First-principles data

PBEsol run on Y₃C in R-3c, cell parameters taken from Y₃O (remark: doubtful) finished: ρ(300 K) = 149.7 micro-ohm cm
r2SCAN run on ZrTa2AlC2 in P63/mmc finished: ρ(300 K) = 19.1 micro-ohm cm